First-principles data

DFT (r2SCAN) gives triclinic Gd3AuO6 in #2 an average net Bader charge per Gd atom of 2.15 e, an average net Bader charge per Au atom of 1.11 e and an average net Bader charge per O atom of -1.26 e.

DFT (r2SCAN) gives Ca2Mg2Cu3 in C2/m an average net Bader charge per Ca atom of 1.21 e, an average net Bader charge per Mg atom of 1.31 e and an average net Bader charge per Cu atom of -1.68 e.

DFT (r2SCAN) gives orthorhombic Ba3O2(AsO4) in #36 an average net Bader charge per Ba atom of 1.60 e, an average net Bader charge per As atom of 2.75 e and an average net Bader charge per O atom of -1.26 e.

DFT (r2SCAN) predicts that rhombohedral BaSr3Zn3 in #166 has an average net Bader charge per Ba atom of 0.92 e, an average net Bader charge per Sr atom of 0.84 e and an average net Bader charge per Zn atom of -1.15 e.